Simulation summary

scandium sesquitelluride [P21/m, #11] / r²SCAN+rVV10 / number of 3d electrons per scandium atom in filled states 1.7 / occupied Sc 3d band center relative to the valence band maximum -2.36 eV / number of 5s electrons per tellurium atom in filled states 1.8 / occupied Te 5s band center relative to the valence band maximum -10.88 eV / number of 5p electrons per tellurium atom in filled states 4.6 / occupied Te 5p band center relative to the valence band maximum -2.45 eV
Ni3Ge0.75Ga0.25 [Pm-3m, #221], chemically disordered alloy / r2SCAN / mean first-shell distance R for Ni–Ge pairs 2.50 Å / mean first-shell distance R for Ni–Ga pairs 2.50 Å
SrPd2Ge2 [I4/mmm, #139] / r2SCAN / resistivity ρ at 300 K 31 micro-ohm cm
pyrite-type NiS2 [Pa-3] / r2SCAN / spacing between the uppermost valence band and the next one of like spin 0.19 eV